1. Cr3SBr4Cl3 (P3m1): r2SCAN+U+rVV10 density-of-states mass of conduction electrons 4.2 m0, effective density of states for electrons at T = 300 K 2.2e+20 per cm³, CB1–CB2 separation within the CBM spin channel 0.00 eV, energy of the opposite-spin conduction band minimum above the CBM 1.06 eV, hole effective mass 6.8 m0, hole DOS effective mass 5.1 m0